formula  symmetry  system  theory  remark  result
SnGeSe2  Pmc21  -  r2SCAN and r2SCAN+rVV10  signs depend on the cell's orientation  linear electrooptic coefficient r33 (electronic only) -0.09 pm/V; linear electrooptic coefficient r42 (electronic only) -0.69 pm/V; linear electrooptic coefficient r23 (electronic only) -0.73 pm/V; linear electrooptic coefficient r13 (electronic only) -0.45 pm/V; linear electrooptic coefficient r51 (electronic only) -0.47 pm/V
Zr3InB  Pm-3m  -  r²SCAN  -  bulk modulus K 119 GPa
WMo2Te6  P3m1  -  r2SCAN+SOC  The undoped crystal's own electrons and holes change the coefficient by 10 μV/K or more up to 10¹⁸ per cm³ at 600 K and up to 10¹⁹ at 900 K, and the second set's often at heavier doping and lower temperature too. Those values hang on the gap, and on giving electrons and holes the same relaxation time. r2SCAN usually makes a gap too narrow. HSE06 gives these bands a gap of 0.87 eV  intrinsic S_aa(600 K) 64 μV/K; intrinsic S_aa(900 K) 12 μV/K
beta-silicon nitride  -  complex formed by a substitutional Ge impurity at the Si site and a substitutional Ge impurity at the Si site (Ge_Si–Ge_Si)  r²SCAN  -  metastable (0/−) level relative to the valence band maximum 4.83 eV; metastable (−/2−) level relative to the valence band maximum 3.07 eV
B1 neodymium phosphide  -  (100) slab, outermost layer NdP, subsurface NdP  r²SCAN  -  average surface stress (f_xx + f_yy)/2 (positive in tension) 1.1 N/m
Bi3 Cu8 In6 Sb1 Sn6  Pm, monoclinic  -  r²SCAN  -  theoretical energy gap 0.00 eV
Cs3 I1 O1  Pm3̄m, cubic  -  r²SCAN  -  bulk modulus K 17 GPa
Fe1 Pt2 Zn1  P4/mmm, tetragonal  -  r²SCAN  metallic, and in good metals electrons carry most of the heat  Pugh ratio (K/G) 2.49; speed of sound (longitudinal) 4.58 km/s; transverse sound velocity 2.34 km/s; mean acoustic wave velocity 2.63 km/s; T_D 324 K; minimum lattice thermal conductivity 0.89 W/mK
Cu2 Pt1 Sc1  I4/mmm, tetragonal  -  r²SCAN  -  ⟨q_Bader⟩(Sc) 1.62 e; ⟨q_Bader⟩(Pt) -1.28 e; ⟨q_Bader⟩(Cu) -0.17 e
CuSCN  P63mc  interstitial N  r2SCAN with HSE06 band edges  -  (0/−) level relative to the valence band maximum 0.91 eV; (0/−) level's depth below the conduction band minimum 2.29 eV; (−/2−) level relative to the valence band maximum 2.08 eV; (−/2−) level's depth below the conduction band minimum 1.12 eV
Fr1 Gd1 Mn1 Se3  Cmcm, orthorhombic  -  r²SCAN  -  mean Gd spin moment together with the spin it induces in its surroundings 6.98 Bohr magnetons; mean Mn spin moment together with the spin it induces in its surroundings 4.87 Bohr magnetons
Ca4 O6 Pd1  R3̄c, rhombohedral  at 600 K  r²SCAN  -  lattice contribution to the thermal conductivity along a within one grain of size 100 nm 1.8 W/mK; b-axis lattice thermal conductivity of a single 100 nm grain 1.8 W/mK; c-axis κ_ph within one 100 nm crystallite 2.7 W/mK
Cu2 In2 Mg1 S5  Cm, monoclinic  (010) slab, 7.9 Å film  HSE  -  conduction band minimum below the vacuum level 4.00 eV
C1 Mo1 Ti1  R3m, rhombohedral  (112̄0) slab, 6.0 Å film  HISS  doubtful: it includes the strain energy of another functional's geometry  specific surface energy 3.34 J m⁻²
Th2CoC  Cmcm  -  r²SCAN  -  mean Bader atomic volume of thorium 22.2 Å³; mean Bader atomic volume of cobalt 17.6 Å³; mean Bader atomic volume of carbon 17.1 Å³
Ca6 Ru1 Sb2  P6̄2m, hexagonal  -  r2SCAN+rVV10  -  DOS at the Fermi level (SOC included) 0.31 per eV per atom
Au3 O6 Po1  C2/m, monoclinic  -  r2SCAN shifted to the HSE06 gap  -  theoretical absorption onset energy minus bandgap 0.10 eV; photon energy hν at the 10 per micron onset of direct absorption 1.12 eV; limiting efficiency of a 0.5-micrometre-thick solar cell based on the direct absorption spectrum 29.3 %
In4 Pt2 Zr5  Pbam, orthorhombic  (011) slab  r²SCAN  -  work function 3.82 eV
tetragonal MoO₂(100) grown on monoclinic Sc₂Si₂O₇(110)  -  -  r2SCAN+rVV10  -  shortest nearest-neighbor distance across the interface 2.02 Å; interface dipole Δ 1.21 eV
As2 Ga2 In1 Sb1  P3m1, trigonal  -  GGA-PBEsol  -  longitudinal wave speed c_L in a polycrystal 4.240 km/s
Ac4 Cl1 Ir2  R3̄m, rhombohedral  -  Eliashberg theory (on r2SCAN's linear response, with PBEsol's spin-orbit correction)  -  Sommerfeld coefficient γ (r2SCAN, SOC-corrected where applicable) 13.83 mJ/(mol K²); r2SCAN superconducting critical temperature from the anisotropic Eliashberg equations with any spin–orbit coupling (SOC) correction applied 0.0 K; electron-phonon coupling strength from r²SCAN with any correction for spin-orbit interaction 0.38; r2SCAN superconducting transition temperature from isotropic Eliashberg theory including any spin-orbit correction 0.0 K; twice the first moment of the Eliashberg function α²F(ω) 32 meV²; logarithmic moment ω_log of the Eliashberg spectral function at the r2SCAN level, after any spin-orbit correction 8.0 meV
tetragonal Si₃Ge(112) [diamond structure (110)] grown on pyrite-type RuTe₂(110)  -  -  r2SCAN+rVV10  -  interface separation energy 1.78 J m⁻²; shortest nearest-neighbor distance across the interface 2.40 Å; interface dipole Δ 0.46 eV
Ga4 Pd1 Pt1  P4/mmm, tetragonal  -  r²SCAN  -  DOS at the Fermi level (SOC included) 0.35 per eV per atom
Lu1 Pd1 Si1  P6₃/mmc, hexagonal  -  GGA-PBEsol  -  ΔE_f -0.95 eV/atom
Bi2 O1 Se2  C2/m, monoclinic  -  HSE06+D3(BJ)  -  theoretical energy gap 1.26 eV
Ca5Al2Si2N8  Pbcn  -  r2SCAN+SOC  -  r²SCAN bandgap including SOC 3.21 eV
1L-CdI₂/1L-BiBrTe  -  -  r2SCAN+rVV10 with HSE06 band edges  this method failed a lab check: barrier for holes  valence band offset of BiBrTe with respect to CdI₂ 0.760 eV
Sc5NbRu8In2  P2/m  -  N12  -  mean atomic volume 15.9 Å^3/atom
Bi2 N1 Ti6  P3̄m1, trigonal  -  r²SCAN  -  maximum local spin magnetic moment μ_spin within a sphere 0.24 Bohr magnetons
Ge1 Mo1 O4  I4₁md, tetragonal  neutral vacant Mo site (Va_Mo), 24-atom cell, from the pure elements  GGA-PBEsol  -  E_form 3.85 eV
Ga1 Mg2 Rh4 Sn1  P4/mmm, tetragonal  -  r²SCAN  -  V_zz at the Sn nucleus 0.75 ×10²¹ V/m²; η_Q(Sn) 0.00
D019 Ni₃In  -  -  GGA-PBEsol  -  lowest optical phonon frequency at Γ (imaginary shown as negative) 87.05 cm^-1